Computed values

Task: estimate the r2SCAN+rVV10, for the best-conducting or the mean polarisation result for Hf$_{2}$NbIn (Cmcm, No. 63) (remark: above a zero of ε1 at 1.41 eV that is too damped to count).
Answer: energy of the first plasmon for the polarisation of highest conductivity or averaged over polarisations 17.12 eV